Within r2SCAN+rVV10, the 121Sb Mössbauer spectrum of MnSbTe (P21/c) is found to have a Sb Mössbauer shift δ (w.r.t. InSb) of -1.73 mm/s, an eQV_zz(Sb) of -17.91 mm/s, a Sb-site Vzz of 40.8 ×10²¹ V/m² and an asymmetry parameter η of the Sb EFG tensor of 0.17. The 121Sb Mössbauer spectrum of Sn3SbAs2 (Fmm2) was studied in r2SCAN+rVV10, where its Sb Mössbauer shift δ (w.r.t. InSb) equals -0.92 mm/s, its eQV_zz(Sb) equals 4.31 mm/s, its Sb-site Vzz equals -9.82 ×10²¹ V/m² and its asymmetry parameter η of the Sb EFG tensor equals 0.08. Sb-121 Mossbauer data on SrCuSbOSe2 (P2_1/m) was studied in r²SCAN, where its Sb Mössbauer shift δ (w.r.t. InSb) equals -5.19 mm/s, its eQV_zz(Sb) equals 11.19 mm/s, its Sb-site Vzz equals -25.5 ×10²¹ V/m² and its asymmetry parameter η of the Sb EFG tensor equals 0.17. Within r2SCAN+rVV10, Sb-121 Mossbauer data on Ba2Pt4Bi3Sb (P-4m2) is found to have a Sb Mössbauer shift δ (w.r.t. InSb) of -0.12 mm/s, an eQV_zz(Sb) of 5.42 mm/s, a Sb-site Vzz of -12.4 ×10²¹ V/m² and an asymmetry parameter η of the Sb EFG tensor of 0.00.